Calculated properties

YLuSi2O7 (C2) by PET-OMAD-S (machine-learned potential) -> unit cell volume (Z = 2) 282.2 Å³, volume per atom 12.83 Å³
W5TiAl2 (P-4m2) by r2SCAN+SOC -> unit cell volume 123.4 Å³, number of formula units Z 1
YbPt(CO3)2 (P-1) by r2SCAN meta-GGA -> unit cell volume 124.0 Å³, number of atoms in the cell 10, volume per atom 12.40 Å³
CdSnGeAsP (P1) by r2SCAN+rVV10 -> unit cell volume (5 atoms) 118.8 Å³
Mn5SbTe2 (I4/mmm) by r2SCAN+rVV10 (remark: doubtful: it relaxed to a cell whose proportions differ from the given one's by over 8%) -> unit cell volume (16 atoms) 348.8 Å³
Cu3Rh (R-3m) by MACE-MPA-0 (machine-learned potential) -> unit cell volume (hexagonal axes) 153.7 Å³, number of formula units Z 3
C4H8CoO7 (P-1) by r2SCAN+U+rVV10 -> unit cell volume (Z = 2) 364.4 Å³
fluorite-type platinum dialuminide by DFT (PBE) -> unit cell volume 210.8 Å³, number of formula units Z 4, volume per atom 17.56 Å³